Calculated properties

[r2SCAN] Heusler Co2TiSn (space group Fm-3m) (remark: metallic, and in good metals electrons carry most of the heat): electronic thermal conductivity by Wiedemann Franz at 300 K (PBEsol) = 20 W/(m K), bulk over shear modulus = 1.88, longitudinal sound speed = 5.89 km/s, transverse sound speed = 3.28 km/s, mean sound speed = 3.66 km/s, Debye temperature = 453 K, minimum lattice thermal conductivity = 1.2 W/(m K)
[r2SCAN] Ir2NiZr (space group P4/mmm) (remark: metallic, and in good metals electrons carry most of the heat): electronic thermal conductivity by Wiedemann Franz at 300 K = 58 W/(m K), bulk over shear modulus = 1.93, longitudinal sound speed = 5.31 km/s, transverse sound speed = 2.94 km/s, mean sound speed = 3.28 km/s, Debye temperature = 398 K, minimum lattice thermal conductivity = 1.0 W/(m K)
[r2SCAN] C2TiV (space group R-3m) (remark: metallic, and in good metals electrons carry most of the heat): electronic thermal conductivity by Wiedemann Franz at 300 K = 26 W/(m K), bulk over shear modulus = 1.35, longitudinal sound speed = 10.4 km/s, transverse sound speed = 6.35 km/s, mean sound speed = 7.01 km/s, Debye temperature = 987 K, minimum lattice thermal conductivity = 2.9 W/(m K)
[r2SCAN] V5Mo (space group Cmmm) (remark: metallic, and in good metals electrons carry most of the heat): electronic thermal conductivity by Wiedemann Franz at 300 K = 28 W/(m K), bulk over shear modulus = 3.58, longitudinal sound speed = 5.72 km/s, transverse sound speed = 2.58 km/s, mean sound speed = 2.91 km/s, Debye temperature = 362 K, minimum lattice thermal conductivity = 1.1 W/(m K)
[r2SCAN] Co2Al9 (space group P21/c), at 300 K (remark: metallic, and in good metals electrons carry most of the heat; the lattice part leaves out scattering by electrons, so may be too high): electronic thermal conductivity by Wiedemann Franz at 300 K = 26 W/(m K), lattice thermal conductivity = 4.3 W/(m K), isotopically pure lattice thermal conductivity = 4.3 W/(m K), lattice thermal conductivity in 100 nm grains = 3.1 W/(m K), lattice thermal diffusivity = 1.7 mm²/s, isochoric heat capacity = 2.47 MJ/(m³ K), heat capacity weighted anharmonic linewidth percent of frequency = 1.7